[r2SCAN+U] kotoite-type B2Ni3O6, temp. 300 K: median heat-carrier MFP = 52 nm, median phonon group velocity (heat-carrying modes) = 3.9 km/s, median phonon lifetime (heat-carrying modes) = 12 ps
[r2SCAN meta-GGA] TiNbMo3 [R3m]: density = 8.842 g/cm3, average nearest-neighbor distance ⟨dNN⟩ = 2.701 Å, lattice constant a = 4.445 Å, cell parameter along the c axis = 14.11 Å, average distance from the Ti site to its 14 nearest neighbors = 2.937 Å
[r2SCAN meta-GGA] Sr2Au3As [Fmmm]: average Bader volume of Sr = 18.8 Å3, average Bader volume of Au = 28.7 Å3, average Bader volume of As = 27.4 Å3
[HSE06 hybrid DFT] HfKLiO3 [Cmcm, No. 63]: calculated Eg (direct) = 6.17 eV, calculated SOC-corrected band gap = 5.80 eV, calculated direct gap Eg,dir with spin-orbit coupling included = 6.15 eV
[MS-PBEl] GeLaN2O2Y [P3m1, No. 156]: calculated band-gap energy = 1.9 eV
[r2SCAN with spin–orbit coupling] LaVGe [P4/nmm]: vanadium orbital moment m_orb for S ∥ a = -0.039 μ_B, V orbital magnetic moment (spin quantization axis along c) = -0.033 μ_B
[HSE06 with spin–orbit coupling] In0.8125Ga0.1875As/In0.6875Al0.25Ga0.0625As0.9375Sb0.0625 on InP(001): Ec(In0.6875Al0.25Ga0.0625As0.9375Sb0.0625) - Ec(In0.8125Ga0.1875As) = 0.280 eV, Ev(In0.8125Ga0.1875As) - Ev(In0.6875Al0.25Ga0.0625As0.9375Sb0.0625) = 0.0527 eV, calculated Eg(In0.8125Ga0.1875As) = 0.421 eV, calculated Eg(In0.6875Al0.25Ga0.0625As0.9375Sb0.0625) = 0.754 eV
[r2SCAN meta-GGA] CaGa2Y3 [Pmc2_1, No. 26]: n(Y 4d) per atom summed over filled states = 2.1, normalized first moment of the occupied Y 4d projected density of states about EF = -1.65 eV, n(Ga 4s) per atom summed over filled states = 1.3, normalized first moment of the occupied Ga 4s projected density of states about EF = -6.30 eV, n(Ga 4p) per atom summed over filled states = 2.8, normalized first moment of the occupied Ga 4p projected density of states about EF = -1.72 eV
[r2SCAN+rVV10] Br6InNaTh [P-31c, No. 163]: hull distance = 39 meV/atom, atomization energy per atom = 3.74 eV/atom, density = 4.32 g/cm3, formation energy per atom including spin-orbit coupling = -1.621 eV/atom
[r2SCAN meta-GGA] O3PtZn [R-3, No. 148]: V/N = 11 Å³ per atom
[r2SCAN shifted to the HSE06 gap] Cd2LuO6Sb [R3, No. 146]: static index of refraction (electronic only) = 1.99, high-frequency relative permittivity = 3.96, optical constant n at 589 nm = 2.03, long-wavelength birefringence = 0.041, refractive-index anisotropy at 589 nm = 0.043, Abbe coefficient = 31
[r2SCAN+rVV10] I-42d AgAlSe2(101) on I-42d CdGeAs2(101), fit 2: separation work = 0.69 J/m^2, minimum distance across the interface = 2.41 Å, dipole at the interface = 0.04 eV
[r2SCAN meta-GGA] GeO6Zr2 [P2/c, No. 13]: shear modulus G = 78 GPa, elastic modulus = 206 GPa
[r2SCAN meta-GGA] Cu3InSr4 [Pmm2, No. 25] (remark: metallic, and in good metals electrons carry most of the heat): B/G = 2.19, vl = 3.17 km/s, transverse elastic wave velocity vt = 1.69 km/s, mean sound speed = 1.88 km/s, θD = 180 K, minimum phonon thermal conductivity = 0.37 W/mK
[G0W0+BSE] F8GaNb [Cmmm, No. 65]: EB of the lowest-lying direct exciton = 1.718 eV, reflectivity at 589 nm = 4.745 %, optical constant n at 589 nm = 1.557
[r2SCAN+rVV10 with HSE06 band edges] TeZn, point defect Sb_Te, optimal growth conditions for forming the defect (remark: further charges may be stable): formation energy in the 0 charge state with the Fermi level at the valence band maximum = 0.75 eV, formation energy in the -1 charge state with the Fermi level at the valence band maximum = 1.29 eV
[HSE06 hybrid DFT] Ag2Pt2S6U [C2/m, No. 12]: calculated Eg (direct) = 0.75 eV, calculated SOC-corrected band gap = 0.42 eV, calculated direct gap Eg,dir with spin-orbit coupling included = 0.69 eV
[r2SCAN meta-GGA] VZn [P2_1/m, No. 11]: Drude plasma energy ħΩ_p = 1.96 eV, root mean square (RMS) electron velocity on the Fermi surface = 1.90 ×10⁵ m/s, product of resistivity and mean free path = 27.1 ×10⁻¹⁶ Ω m², ωp,min = 1.21 eV, plasma frequency along the direction where it is highest = 2.86 eV, ρλ product along the best axis = 13.6 ×10⁻¹⁶ Ω m²
[r2SCAN+U] SrFeTeO6 [C2]: C44 = 41.6 GPa, C55 = 42.0 GPa, C66 = 48.0 GPa, C15 = 14.8 GPa, C25 = -21.3 GPa, C35 = -1.9 GPa
[r2SCAN meta-GGA] TaW7 [Im-3m, No. 229]: interband ε2 at 0.5 eV = 29, interband ε2 at 0.75 eV = 23, interband ε2 at 1 eV = 24, interband ε2 at 1.25 eV = 30, interband ε2 at 1.5 eV = 31, interband ε2 at 2 eV = 24
[r2SCAN meta-GGA] Ir, diffusion of the Mn_Ir-V_Ir complex: Em (3D) = 2.53 eV, highest TS energy among impurity hops = 1.14 eV, diffusivity activation energy EA = 4.20 eV, E_f^vac = 1.58 eV, Eb (solute–vacancy, positive = attractive) = -0.09 eV
[r2SCAN meta-GGA] CaLa2Mg6 [P6/mmm, No. 191]: Vzz(Ca) = -0.21 ×10²¹ V/m², asymmetry parameter η of the Ca EFG tensor = 0.00, magnitude of the Ca quadrupole coupling constant = 0.208 MHz, highest Ca NQR frequency = 0.044 MHz, Vzz(La) = 17.5 ×10²¹ V/m², asymmetry parameter η of the La EFG tensor = 0.00
[r2SCAN meta-GGA] Hf2AuSb3 [P-4m2]: unscreened free-electron (Drude) plasma energy = 4.42 eV, lowest unscreened intraband plasma energy over electric-field directions = 2.39 eV, lowest plasmon energy = 16.78 eV, plasmonic quality factor −ε1/ε2 at 633 nm = 0.12, fraction of incident sunlight absorbed by an opaque specimen = 46 %, T_lum (film thickness 10 nm) = 32 %
[r2SCAN meta-GGA] Sr2MnO3 [Immm] (remark: the magnetic order is undecided): maximum local magnetic moment = 3.02 μ_B, saturation magnetic polarisation Js = 0.46 T, abs((N_↑ − N_↓)/(N_↑ + N_↓)) at EF = 6 %, energy change from FM to the most stable non-FM ordering = 0.0 meV per magnetic atom